## Ba2In2O5 (P4/mmm), electrons
HSE06 + SOC results
maximum power factor per unit relaxation time (PF/τ) at room temperature: 2.1 ×10¹⁰ W/(m K² s)
maximum power factor per unit relaxation time (PF/τ) at 600 K: 5.8 ×10¹⁰ W/(m K² s)
maximum power factor per unit relaxation time (PF/τ) at 900 K: 10 ×10¹⁰ W/(m K² s)

## monoclinic lead titanium oxide Pb2Ti3O8 (C2/m, monoclinic), mobile electrons
HSE06 + SOC results
maximum power factor per unit relaxation time (PF/τ) at room temperature: 6.0 ×10¹⁰ W/(m K² s)
maximum power factor per unit relaxation time (PF/τ) at 600 K: 17 ×10¹⁰ W/(m K² s)
maximum power factor per unit relaxation time (PF/τ) at 900 K: 25 ×10¹⁰ W/(m K² s)

## beta-LiAsSe2, valence-band holes
r2SCAN + SOC results
remark: The undoped crystal's own electrons and holes change the coefficient by 10 μV/K or more up to 10¹⁹ per cm³ at 900 K, and the second set's often at heavier doping and lower temperature too. Those values, of which some even have their sign reversed, hang on the gap, and on giving electrons and holes the same relaxation time. r2SCAN usually makes a gap too narrow. HSE06 gives these bands a gap of 1.21 eV
maximum power factor per unit relaxation time (PF/τ) at room temperature: 13 ×10¹⁰ W/(m K² s)
maximum power factor per unit relaxation time (PF/τ) at 600 K: 34 ×10¹⁰ W/(m K² s)
maximum power factor per unit relaxation time (PF/τ) at 900 K: 50 ×10¹⁰ W/(m K² s)

## hexagonal Ba1 Ge3 O9 Sn1 (P-6c2, hexagonal), valence-band holes
HSE06 + SOC results
maximum power factor per unit relaxation time (PF/τ) at room temperature: 10 ×10¹⁰ W/(m K² s)
maximum power factor per unit relaxation time (PF/τ) at 600 K: 13 ×10¹⁰ W/(m K² s)
maximum power factor per unit relaxation time (PF/τ) at 900 K: 13 ×10¹⁰ W/(m K² s)

## triclinic copper indium aluminum selenide Cu4In3AlSe8 (P1, triclinic), valence-band holes
r2SCAN + SOC results
remark: The undoped crystal's own electrons and holes change the coefficient by 10 μV/K or more up to 10¹⁹ per cm³ at 600 K and up to 10²⁰ at 900 K, and the second set's often at heavier doping and lower temperature too. Those values, of which some even have their sign reversed, hang on the gap, and on giving electrons and holes the same relaxation time. r2SCAN usually makes a gap too narrow. HSE06 gives these bands a gap of 1.01 eV
maximum power factor per unit relaxation time (PF/τ) at room temperature: 12 ×10¹⁰ W/(m K² s)
maximum power factor per unit relaxation time (PF/τ) at 600 K: 30 ×10¹⁰ W/(m K² s)
maximum power factor per unit relaxation time (PF/τ) at 900 K: 41 ×10¹⁰ W/(m K² s)

## SiO2 (P21/c), electrons
HSE06 + SOC results
maximum power factor per unit relaxation time (PF/τ) at room temperature: 3.1 ×10¹⁰ W/(m K² s)
maximum power factor per unit relaxation time (PF/τ) at 600 K: 8.5 ×10¹⁰ W/(m K² s)
maximum power factor per unit relaxation time (PF/τ) at 900 K: 16 ×10¹⁰ W/(m K² s)

## orthorhombic lithium metatantalate (LiTaO3) (Cmcm, orthorhombic), mobile electrons
r2SCAN + SOC results
maximum power factor per unit relaxation time (PF/τ) at room temperature: 8.6 ×10¹⁰ W/(m K² s)
maximum power factor per unit relaxation time (PF/τ) at 600 K: 25 ×10¹⁰ W/(m K² s)
maximum power factor per unit relaxation time (PF/τ) at 900 K: 46 ×10¹⁰ W/(m K² s)

## BaGaAlO4 (C2), electrons
HSE06 + SOC results
maximum power factor per unit relaxation time (PF/τ) at room temperature: 2.7 ×10¹⁰ W/(m K² s)
maximum power factor per unit relaxation time (PF/τ) at 600 K: 7.4 ×10¹⁰ W/(m K² s)
maximum power factor per unit relaxation time (PF/τ) at 900 K: 13 ×10¹⁰ W/(m K² s)

## Sm2O2Se (P-3m1), electrons
HSE06 results
maximum power factor per unit relaxation time (PF/τ) at room temperature: 6.3 ×10¹⁰ W/(m K² s)
maximum power factor per unit relaxation time (PF/τ) at 600 K: 18 ×10¹⁰ W/(m K² s)
maximum power factor per unit relaxation time (PF/τ) at 900 K: 34 ×10¹⁰ W/(m K² s)

## CaSi7N10 (Pc), holes
HSE06 + SOC results
maximum power factor per unit relaxation time (PF/τ) at room temperature: 8.6 ×10¹⁰ W/(m K² s)
maximum power factor per unit relaxation time (PF/τ) at 600 K: 12 ×10¹⁰ W/(m K² s)
maximum power factor per unit relaxation time (PF/τ) at 900 K: 15 ×10¹⁰ W/(m K² s)

## black elemental phosphorus (Cmce, orthorhombic), mobile electrons
r2SCAN + SOC results
remark: The undoped crystal's own electrons and holes change the coefficient by 10 μV/K or more up to 10¹⁹ per cm³ at 300 K, up to 10¹⁹ at 600 K and up to 10²⁰ at 900 K, and the second set's often at heavier doping and lower temperature too. Those values hang on the gap, and on giving electrons and holes the same relaxation time. r2SCAN can close a real gap. HSE06 gives these bands a gap of 0.41 eV
maximum power factor per unit relaxation time (PF/τ) at room temperature: 13 ×10¹⁰ W/(m K² s)
maximum power factor per unit relaxation time (PF/τ) at 600 K: 40 ×10¹⁰ W/(m K² s)
maximum power factor per unit relaxation time (PF/τ) at 900 K: 72 ×10¹⁰ W/(m K² s)

## cubic magnesium hexafluorogermanate (MgGeF6) (Fm-3m, cubic), mobile electrons
r2SCAN + SOC results
maximum power factor per unit relaxation time (PF/τ) at room temperature: 3.2 ×10¹⁰ W/(m K² s)
maximum power factor per unit relaxation time (PF/τ) at 600 K: 8.9 ×10¹⁰ W/(m K² s)
maximum power factor per unit relaxation time (PF/τ) at 900 K: 16 ×10¹⁰ W/(m K² s)